Calculated properties

With DFT (r2SCAN), we obtain for Y$_5$RhPd$_2$ in Pbam a real part of the relative permittivity at 633 nm of -5.6 and an imaginary permittivity ε″ at 633 nm of 15.

With r2SCAN+rVV10, we obtain for Ba4PdP in C2/m a DOS at E$_F$ of 0.55 per eV per atom.

With DFT (r2SCAN), we obtain for a (10$\bar{3}$) slab of Lu$_6$Te$_2$S in P2$_1$/c a surface energy σ of 1.0 J m⁻².

Calculations on HfNiPd6 in P4/mmm with DFT (r2SCAN) yield a shortest Pd–Pd distance of 2.73 Å, a closest Ni–Pd contact distance of 2.75 Å and a closest Hf–Pd contact distance of 2.77 Å.

Calculations on Ni(BF$_4$)$_2$ in C2/c with r2SCAN+U+rVV10 yield an elastic stiffness C46 of -2.1 GPa.

Calculations on CaGdCuTe$_3$ in Cmcm with r2SCAN+rVV10 yield a Gd-projected spin moment magnitude from a calculation with spin-orbit coupling of 7.00 Bohr magnetons.

With hybrid DFT (HSE06), we obtain for NiTi$_2$S$_4$ in C2/m a calculated E$_g$ of 0.4 eV.

With DFT (r2SCAN), we obtain for a (100) slab of Ca$_3$Ni$_2$O$_7$ in Cmc2$_1$ (O termination above Ca, from the bulk band edges) a surface EA of 4.0 eV.

With hybrid DFT (HSE06), we obtain for LaAuS$_2$ in Pmma a calculated minimum direct band gap of 1.282 eV, a directional harmonic mean hole mass ⟨1/m$_h$*⟩⁻¹ of 0.471 m_e, a Hill-averaged shear modulus G$_H$ of 25.46 GPa, an E$_{VRH}$ of 65.55 GPa, a Poisson's ratio ν$_H$ in the Hill approximation of 0.287 and a longitudinal wave velocity of the polycrystalline aggregate of 3.616 km/s.

With r2SCAN+rVV10, we obtain for 1T-titanium(IV) telluride an exfoliation energy per unit area of 21.8 meV Å⁻² and a non-dispersion part of the exfoliation energy of 6.05 meV Å⁻².

Calculations on GeSi$_2$P$_4$ in C2/m with r2SCAN+rVV10 yield a ΔE$_f$ of -0.1 eV per atom.

Calculations on a defect pair of a F-on-O substitution and the O vacancy in alpha-quartz silicon(IV) oxide in P3$_2$21 with DFT (r2SCAN) yield a pairing energy for (F$_\text{O}$-V$_\text{O}$)$^{+1}$ formed from F$_\text{O}^{+1}$ + V$_\text{O}^{0}$ (energy cost of separating the pair) of 0.23 eV and a pairing energy for (F$_\text{O}$-V$_\text{O}$)$^{-1}$ formed from F$_\text{O}^{-1}$ + V$_\text{O}^{0}$ (energy cost of separating the pair) of 0.21 eV.

Calculations on GdTc$_4$Ge$_2$ in Cmmm with DFT (r2SCAN) yield a magnitude of the Ge quadrupole coupling constant of 24.3 MHz and a highest-frequency Ge NQR line of 4.06 MHz.

With SevenNet-0 (machine-learned potential), we obtain for NiPd$_3$Au$_3$Al in C222 (remark: doubtful: it relaxed to a cell whose proportions differ from the given one's by over 8%) a S-wave velocity of the polycrystalline material of 1.393 km/s and a θ$_D$^el of 188.3 K.

Calculations on Na3CuO2 in P42/mnm with DFT (r2SCAN) yield a V/N of 17 Å³/atom.

Calculations on Zn$_2$MnF$_6$ in R3 with r2SCAN+U yield a local magnetic moment on Mn of 4.22 Bohr magnetons.

With r2SCAN with HSE06 band edges, we obtain for a Mg-on-Pr substitution in Pr$_2$MoB$_2$O$_9$ in P$\bar{1}$ (2i, frac. coords. 0.13 0.42 0.31, growth conditions minimizing the defect's E$_{form}$) a formation energy with the Fermi level at midgap of 1.86 eV.

Calculations on Hf2GaSb3 in P-4m2 with PBEsol+SOC yield an a-axis resistivity at 300 K of 25 μΩ·cm and a resistivity ρ$_c$ at T = 300 K of 100 μΩ·cm.

Calculations on ScCr$_2$B$_2$ in I4/mmm with DFT (r2SCAN) yield a bulk modulus B$_0$ of 225 GPa.

With r2SCAN+rVV10, we obtain for ScHBrCl in P6$_3$mc (absolute temperature 300 K) a 50% thermal conductivity accumulation frequency of 73 cm^-1 and a 90% thermal conductivity accumulation frequency of 143 cm^-1.

With DFT (r2SCAN), we obtain for Cu5Au6Ga in P2/m an average atomic basin volume of copper from Bader analysis of 11.1 Å³, an average atomic basin volume of gold from Bader analysis of 18.5 Å³ and an average atomic basin volume of gallium from Bader analysis of 11.6 Å³.

Calculations on Ca$_2$AlO$_3$F in P4/nmm with DFT (r2SCAN) yield an energy above the hull (EAH) of 23 meV atom⁻¹, an energy of cohesion of 5.93 eV per atom and a mass per unit volume of 3.56 g/cm^3.

Calculations on CsYCuBr$_6$ in P1 with r2SCAN+rVV10 yield a net spin moment of 0.1 μB/atom.

Calculations on AgS2O6F2 in P21/c with DFT (r2SCAN) yield an average atomic basin volume of silver from Bader analysis of 15.9 Å³, an average atomic basin volume of sulfur from Bader analysis of 3.7 Å³, an average atomic basin volume of oxygen from Bader analysis of 16.8 Å³ and an average atomic basin volume of fluorine from Bader analysis of 16.0 Å³.